Computed values

r²SCAN predicts that MnFe8 (I4/mmm, no. 139) has a rigidity modulus of 59 GPa.
r²SCAN gives Sc4Pt2Zn5 (P2/m, no. 10) a rigidity modulus of 25.7 GPa, a tensile modulus of 69.9 GPa, a Poisson's ratio of 0.36, a theoretical density of 7.46 g/cm³, an inverse volume compressibility of 80.6 GPa and a universal anisotropy index A^U of 4.0.
r²SCAN predicts that MgPtCuAl (F-43m, no. 216) has a rigidity modulus of 49.5 GPa, a tensile modulus of 133 GPa, a Poisson's ratio of 0.34, a theoretical density of 8.96 g/cm³, an inverse volume compressibility of 138 GPa and a universal anisotropy index A^U of 2.8.
r²SCAN gives Sc5NiPt4 (P4/mmm, no. 123) a rigidity modulus of 45.7 GPa, a tensile modulus of 124 GPa, a Poisson's ratio of 0.36, a theoretical density of 10.2 g/cm³, an inverse volume compressibility of 143 GPa and a universal anisotropy index A^U of 0.19.
r²SCAN gives NaMn2Te3 (P63/mmc) a rigidity modulus of 14 GPa and a tensile modulus of 38 GPa.
r²SCAN predicts that Nd2PdPtO5 (Pm) has a rigidity modulus of 61 GPa and a tensile modulus of 162 GPa.
r2SCAN+rVV10 gives CH7N7O4 (P-1, no. 2) a rigidity modulus of 6.0 GPa, a tensile modulus of 16.3 GPa, a Poisson's ratio of 0.36, a theoretical density of 1.78 g/cm³, an inverse volume compressibility of 16.5 GPa and a universal anisotropy index A^U of 13.
r2SCAN+U predicts that orthorhombic Gd2TiO5 has a rigidity modulus of 67 GPa and a tensile modulus of 173 GPa.
r2SCAN+rVV10 predicts that PbSn4Te5 (I4/mmm, no. 139) has a rigidity modulus of 31 GPa and a tensile modulus of 75 GPa.
r²SCAN predicts that HfTi2NiPd3As4 (Pm, no. 6) has a rigidity modulus of 55.2 GPa, a tensile modulus of 146 GPa, a Poisson's ratio of 0.33, a theoretical density of 8.68 g/cm³, an inverse volume compressibility of 138 GPa and a universal anisotropy index A^U of 0.21.
r²SCAN predicts that Y10Al3Sb3 (P-62m, no. 189) has a rigidity modulus of 45.5 GPa, a tensile modulus of 110 GPa, a Poisson's ratio of 0.21, a theoretical density of 5.01 g/cm³, an inverse volume compressibility of 62.8 GPa and a universal anisotropy index A^U of 0.06.
r²SCAN predicts that ScHf2N3 (P-3m1, no. 164) has a rigidity modulus of 183 GPa and a tensile modulus of 443 GPa.
r²SCAN gives CaGeSe2 (P4/mmm, no. 123) a rigidity modulus of 35.5 GPa, a tensile modulus of 88.2 GPa, a Poisson's ratio of 0.24, a theoretical density of 4.61 g/cm³, an inverse volume compressibility of 56.7 GPa and a universal anisotropy index A^U of 1.0.
r²SCAN gives marcasite-type RuAs2 (Pnnm) a rigidity modulus of 119 GPa, a tensile modulus of 288 GPa, a Poisson's ratio of 0.21, a theoretical density of 8.24 g/cm³, an inverse volume compressibility of 161 GPa and a universal anisotropy index A^U of 0.47. As measured, it has a density of 8.364 g/cm³ (loellingite, 298 K).
r²SCAN predicts that Ba2Zn4Ge3Bi (P-4m2) has a rigidity modulus of 29.9 GPa, a tensile modulus of 76.1 GPa, a Poisson's ratio of 0.27, a theoretical density of 6.87 g/cm³, an inverse volume compressibility of 56.2 GPa and a universal anisotropy index A^U of 0.30.
r²SCAN gives Mn2CuSnGe (Pmma) a rigidity modulus of 51.8 GPa, a tensile modulus of 129 GPa, a Poisson's ratio of 0.25, a theoretical density of 7.54 g/cm³, an inverse volume compressibility of 84.5 GPa and a universal anisotropy index A^U of 0.47.
r²SCAN gives Sr2PtAgSn2 (Pmc21, no. 26) a rigidity modulus of 28.1 GPa, a tensile modulus of 73.1 GPa, a Poisson's ratio of 0.30, a theoretical density of 7.70 g/cm³, an inverse volume compressibility of 60.7 GPa and a universal anisotropy index A^U of 0.33.
r²SCAN predicts that Mg2Ge3O8 (R-3m, no. 166) has a rigidity modulus of 61 GPa and a tensile modulus of 160 GPa.
r²SCAN gives Mn4Zn5 (I4/mmm, no. 139) a rigidity modulus of 57.7 GPa, a tensile modulus of 142 GPa, a Poisson's ratio of 0.23, a theoretical density of 7.16 g/cm³, an inverse volume compressibility of 88.5 GPa and a universal anisotropy index A^U of 0.51.
r²SCAN gives Nb2MoFe (P4/mmm, no. 123) a rigidity modulus of 63.3 GPa, a tensile modulus of 171 GPa, a Poisson's ratio of 0.35, a theoretical density of 8.87 g/cm³, an inverse volume compressibility of 189 GPa and a universal anisotropy index A^U of 0.79.
r2SCAN+rVV10 gives Ca3MgSe4 (P4/mmm, no. 123) a rigidity modulus of 38.3 GPa, a tensile modulus of 93.7 GPa, a Poisson's ratio of 0.22, a theoretical density of 3.90 g/cm³, an inverse volume compressibility of 56.1 GPa and a universal anisotropy index A^U of 0.26.
r²SCAN predicts that TiMnCu4Zn2 (P4/mmm, no. 123) has a rigidity modulus of 49.7 GPa, a tensile modulus of 133 GPa, a Poisson's ratio of 0.33, a theoretical density of 7.81 g/cm³, an inverse volume compressibility of 132 GPa and a universal anisotropy index A^U of 5.5.
r²SCAN predicts that CsBe2H5 (P4132) has a rigidity modulus of 18.2 GPa, a tensile modulus of 43.7 GPa, a Poisson's ratio of 0.20, a theoretical density of 2.59 g/cm³, an inverse volume compressibility of 24.2 GPa and a universal anisotropy index A^U of 0.20.
r²SCAN gives TlHPO3 (P21/c, no. 14) a rigidity modulus of 10.7 GPa, a tensile modulus of 27.4 GPa, a Poisson's ratio of 0.28, a theoretical density of 5.15 g/cm³, an inverse volume compressibility of 19.5 GPa and a universal anisotropy index A^U of 1.5.
r²SCAN gives Y12Ni6Zn (Im-3) a rigidity modulus of 24.2 GPa, a tensile modulus of 63.4 GPa, a Poisson's ratio of 0.31, a theoretical density of 5.44 g/cm³, an inverse volume compressibility of 55.9 GPa and a universal anisotropy index A^U of 0.00.
r²SCAN gives VIr3Al2 (P4/mmm, no. 123) a rigidity modulus of 142 GPa, a tensile modulus of 359 GPa, a Poisson's ratio of 0.27, a theoretical density of 13.9 g/cm³, an inverse volume compressibility of 256 GPa and a universal anisotropy index A^U of 0.32.
r²SCAN predicts that BaCo2Ga9 (P6/mmm, no. 191) has a rigidity modulus of 57.4 GPa, a tensile modulus of 141 GPa, a Poisson's ratio of 0.23, a theoretical density of 6.98 g/cm³, an inverse volume compressibility of 85.6 GPa and a universal anisotropy index A^U of 0.05.
r²SCAN gives permingeatite (Cu3SbSe4) a rigidity modulus of 24 GPa and a tensile modulus of 63 GPa. Experimentally, it has a shear modulus of 19 GPa (298 K) and a Young's modulus of 53 GPa (298 K).
r²SCAN predicts that Zr2MoCu (P4/mmm, no. 123) has a rigidity modulus of 39.5 GPa, a tensile modulus of 108 GPa, a Poisson's ratio of 0.36, a theoretical density of 7.89 g/cm³, an inverse volume compressibility of 131 GPa and a universal anisotropy index A^U of 0.35.
r²SCAN predicts that Bi4MgO8 (P1, no. 1) has a rigidity modulus of 29.5 GPa, a tensile modulus of 77.5 GPa, a Poisson's ratio of 0.31, a theoretical density of 8.10 g/cm³, an inverse volume compressibility of 61.2 GPa and a universal anisotropy index A^U of 4.1.
r²SCAN predicts that Ca2Cu3 (Immm, no. 71) has a rigidity modulus of 22.6 GPa, a tensile modulus of 59.7 GPa, a Poisson's ratio of 0.32, a theoretical density of 4.54 g/cm³, an inverse volume compressibility of 53.6 GPa and a universal anisotropy index A^U of 0.90.
r²SCAN gives NiRhPt2 (P4/mmm, no. 123) a rigidity modulus of 105 GPa, a tensile modulus of 276 GPa, a Poisson's ratio of 0.31, a theoretical density of 16.5 g/cm³, an inverse volume compressibility of 242 GPa and a universal anisotropy index A^U of 0.54.